{"compound": "ZnMnSiO4", "space_group": "#63", "method": "r2SCAN+U and HSE06", "frequency of the most intense IR-active phonon [cm⁻¹]": 914, "integrated molar absorption coefficient of the strongest IR band [km/mol]": 911, "total infrared intensity [km/mol]": 4471, "max. polar LO freq. [cm⁻¹]": 1020}